Compound & Functional & CIE L* & CIE a* & Yellowness (b*) & C* \\
\hline
rock-salt ScAs & r²SCAN & 71 & 0.00 & 1 & 1 \\